First-principles data

Na4BrCl3 (Pm-3m); r2SCAN+D3(BJ); unit cell volume: 179.8 Å³; number of formula units Z: 1
V6GeAs (Pm-3, #200); PET-OMat-S (machine-learned potential); unit cell volume: 107.1 Å³; number of formula units Z: 1
VO2 (Amm2, #38); r2SCAN+U; unit cell volume (12 atoms): 118.3 Å³; volume per atom: 9.860 Å³
CoPtSi2 (Pmc2_1, #26); DFT-PBE; unit cell volume: 107.7 Å³; number of formula units Z: 2; volume per atom: 13.46 Å³
Pd4Ag5 (I4/mmm); DFT-PBEsol; unit cell volume (Z = 2): 281.1 Å³; volume per atom: 15.61 Å³
Al3NPSb (Cm, #8); MACE-MPA-0 (machine-learned potential) (remark: doubtful: it relaxed to a cell whose proportions differ from the given one's by over 8%); unit cell volume: 224.5 Å³; number of atoms in the cell: 12
Ge3Si6C (Imm2, #44); GFN1-xTB (tight binding); unit cell volume: 404.6 Å³; number of atoms in the cell: 20; volume per atom: 20.23 Å³
cubic BiNa3; DFT-PBEsol; unit cell volume: 439.0 Å³; number of formula units Z: 4; volume per atom: 27.44 Å³
CoMn5N2 (Cmmm, #65); DFT-r2SCAN; unit cell volume (Z = 2): 185.0 Å³
CaF2-type CoSi2; GFN1-xTB (tight binding); unit cell volume (12 atoms): 164.2 Å³; volume per atom: 13.68 Å³
Bi2S3 (R-3m); r2SCAN+D4; unit cell volume (hexagonal axes): 395.7 Å³; number of formula units Z: 3
Zr2O3S (Pmm2); DFT-PBE; unit cell volume (Z = 2): 203.3 Å³